Q: What does r2SCAN, with faces that PET-OMat relaxed and DFT didn't give for monoclinic Dy4UC4 [C2/m]?
A: The formation energy of a 5 nm particle, from slabs that a learned potential alone relaxed is -0.330 eV per atom.